MgLa2CrO6 (space group No. 148) by MS1 (remark: another spin order may be lower) → net magnetic moment 2.0 μB/formula unit
CsZnAsS4 (space group No. 82) by r2SCAN+rVV10 → net magnetic moment 0.00 μB/formula unit
Li3Cd2RhO6 (space group No. 12) by r²SCAN → net magnetic moment 0.00 μB/formula unit
WZ indium phosphide by r2SCAN+rVV10 → net magnetic moment 0.00 μB/formula unit
NaLi3O2 (space group No. 115) by r²SCAN → net magnetic moment 0.00 μB/formula unit
UReB2 (space group Pnma) by r²SCAN → net magnetic moment 0.00 μB/formula unit
LuGe3 (space group No. 63) by r2SCAN+rVV10 → net magnetic moment 0.00 μB/formula unit
Ga3Bi5 (space group Pmna) by r2SCAN+rVV10 → net magnetic moment 0.00 μB/formula unit
In3GaAs4 (space group P-43m) by r2SCAN+rVV10 → net magnetic moment 0.00 μB/formula unit
RuScAl2O6 (space group No. 146) by GGA-PBEsol (remark: another spin order may be lower) → net magnetic moment 1.0 μB/formula unit
CoIrNi2Cu8 (space group No. 139) by r2SCAN+rVV10 (remark: another spin order may be lower) → net magnetic moment 2.82 μB/formula unit
KLi2Ti4Si8O24 (space group No. 2) by r²SCAN (remark: the magnetic order is undecided) → net magnetic moment 3.00 μB/formula unit
MnPt4Ga2 (space group No. 72) by r²SCAN → net magnetic moment 0.00 μB/formula unit
Sr3NiO4 (space group Pmmm) by r2SCAN+rVV10 → net magnetic moment 0.00 μB/formula unit
Fe15RuP64 (space group No. 5) by r²SCAN → net magnetic moment 0.00 μB/formula unit
SnVS2Se2 (space group No. 187) by LDA (remark: another spin order may be lower) → net magnetic moment 0.66 μB/formula unit
Ba2LaCoO6 (space group No. 225) by SCAN (remark: another spin order may be lower) → net magnetic moment 2.0 μB/formula unit
DyCu3Ga2 (space group P6/mmm) by GGA-PBEsol (remark: other calculations of this phase find no net moment) → net magnetic moment 4.77 μB/formula unit
NaRh4As3 (space group P4/mmm) by r²SCAN → net magnetic moment 0.00 μB/formula unit
La2Y3Ni10Rh2 (space group No. 44) by GGA-PBEsol → net magnetic moment 0.00 μB/formula unit
WMnIr2 (space group P4/mmm) by r²SCAN → net magnetic moment 0.00 μB/formula unit
Rb2Co3Pd14 (space group No. 166) by r²SCAN → net magnetic moment 10.06 μB/formula unit
HfMoAl (space group Cmcm) by r²SCAN → net magnetic moment 0.00 μB/formula unit
LuAP (LuAlO3) (space group No. 148) by GGA-PBEsol → net magnetic moment 0.00 μB/formula unit